{"compound": "Cd4HgS5", "space_group": "I-4m2", "method": "r²SCAN", "conventional cell volume [Å³]": 510.3, "number of formula units Z": 2}
{"compound": "Sr2Mg3Al", "space_group": "P6_3/mmc", "method": "r²SCAN", "conventional cell volume (Z = 4) [Å³]": 696.7}
{"compound": "Bi2Te3", "space_group": "R-3m", "method": "PET-OMat-S+D3(BJ) (machine-learned potential)", "volume of the conventional unit cell (hexagonal axes, Z = 3) [Å³]": 507.7, "volume per atom [Å³]": 33.85}
{"compound": "La2NF", "space_group": "R-3m", "method": "r²SCAN", "unit cell volume (hexagonal axes, Z = 3) [Å³]": 219.6}